First-principles data

When tetragonal Ni2SrB2N (#139) is calculated with PBEsol+DMFT, the electronic specific heat coefficient is 10.128 mJ/(mol K²).

When tetragonal MgNb2Sc (#123) is calculated with PBEsol+DMFT, the electronic specific heat coefficient is 10.772 mJ/(mol K²).

When tetragonal GaNi2Ag (#123) is calculated with PBEsol+DMFT, the electronic specific heat coefficient is 3.080 mJ/(mol K²).

When IrNiCu4 (P4/mmm) is calculated with PBEsol+DMFT, the electronic specific heat coefficient is 15.072 mJ/(mol K²).

We ran PBEsol+DMFT on trigonal Mo2NbO8 (#164) (in the CrMo2O8 lattice) and found that its electronic specific heat coefficient is 14.27 mJ/(mol K²).

We ran PBEsol+DMFT on the (110) surface of ScTi2Co3 (P4/mmm) (8.4 Å film) and found that its electronic specific heat coefficient is 14.910 mJ/(mol K²).

We ran PBEsol+DMFT on a slab cut parallel to the (110) plane of VBaS3 (thickness: approx. 11 Å) and found that its electronic specific heat coefficient is 23.360 mJ/(mol K²).

We ran PBEsol+DMFT on orthorhombic MoCrC (#46) and found that its electronic specific heat coefficient is 7.731 mJ/(mol K²).

When tetragonal CuCo2Ti3 (#123) (biaxially strained by -3% in the (001) plane) is calculated with PBEsol+DMFT, the electronic specific heat coefficient is 29.220 mJ/(mol K²).

We ran PBEsol+DMFT on orthorhombic Pd3Rh (#59) (in the RhNi3 lattice) and found that its electronic specific heat coefficient is 20.304 mJ/(mol K²).

We ran PBEsol+DMFT on tetragonal Ni4Co3V (#139) and found that its electronic specific heat coefficient is 91.92 mJ/(mol K²).

When monoclinic Ru2CaS5O (#8) (+1% uniaxial deformation along [100]) is calculated with PBEsol+DMFT, the electronic specific heat coefficient is 10.656 mJ/(mol K²).

When tetragonal AgCo2Zr3 (#123) is calculated with PBEsol+DMFT, the electronic specific heat coefficient is 22.086 mJ/(mol K²).

We ran PBEsol+DMFT on cubic Mn3V (#221) and found that its electronic specific heat coefficient is 25.560 mJ/(mol K²).

We ran PBEsol+DMFT on CrCo2 (Cm) and found that its electronic specific heat coefficient is 14.967 mJ/(mol K²).

When cubic Ti3Fe4Si (#229) (external pressure of 15 GPa) is calculated with PBEsol+DMFT, the electronic specific heat coefficient is 2.976 mJ/(mol K²).

When tetragonal InPtRhSc (#119) is calculated with PBEsol+DMFT, the electronic specific heat coefficient is 2.776 mJ/(mol K²).

When Zr2CrAu (Fm-3m) (on the lattice of Zr2MoAu) is calculated with PBEsol+DMFT, the electronic specific heat coefficient is 27.988 mJ/(mol K²).

We ran PBEsol+DMFT on cubic Al12Mn (#204) and found that its electronic specific heat coefficient is 7.59 mJ/(mol K²).

When tetragonal Ni2ZrSi2 (#139) is calculated with PBEsol+DMFT, the electronic specific heat coefficient is 6.290 mJ/(mol K²).

When tetragonal GaNi2Co (#123) (-3% uniaxial deformation along [001]) is calculated with PBEsol+DMFT, the electronic specific heat coefficient is 67.84 mJ/(mol K²).

When orthorhombic NbTaHf2Si2 (#71) is calculated with PBEsol+DMFT, the electronic specific heat coefficient is 6.564 mJ/(mol K²).

We ran PBEsol+DMFT on AlFeNi2C (P4/mmm) and found that its electronic specific heat coefficient is 19.065 mJ/(mol K²).

We ran PBEsol+DMFT on Heusler AlCo2Ti (#225) (+2% strain along the [110] axis, no transverse cell relaxation) and found that its electronic specific heat coefficient is 19.584 mJ/(mol K²).

We ran PBEsol+DMFT on the (110) surface of NbWO4 (I41md) (4.9 Å film) and found that its electronic specific heat coefficient is 2.448 mJ/(mol K²).

We ran PBEsol+DMFT on hexagonal In2NiZr6 (#189) and found that its electronic specific heat coefficient is 28.980 mJ/(mol K²).

When tetragonal AuNb7 (#123) is calculated with PBEsol+DMFT, the electronic specific heat coefficient is 18.008 mJ/(mol K²).

We ran PBEsol+DMFT on C32H22CuN8O4S4 (P1) (at 4 GPa) and found that its electronic specific heat coefficient is 32.59 mJ/(mol K²).

We ran PBEsol+DMFT on the (1 1 0) surface of orthorhombic Ga3Ru2Ca (#63) (film thickness 6.0 Å) and found that its electronic specific heat coefficient is 9.216 mJ/(mol K²).

When BaRu2O6 (P-31m) is calculated with PBEsol+DMFT, the electronic specific heat coefficient is 10.728 mJ/(mol K²).

We ran PBEsol+DMFT on a two-dimensional crystal of monoclinic FeNbS5 (#11) (2L) and found that its electronic specific heat coefficient is 23.842 mJ/(mol K²).

We ran PBEsol+DMFT on osbornite (TiN) ([001], [110] shear strain component = +3.6%) and found that its electronic specific heat coefficient is 2.304 mJ/(mol K²). Experimentally, unstrained TiN (B1, Fm-3m) has a Sommerfeld coefficient of 3.3 mJ/(mol K²) (low-temperature specific heat).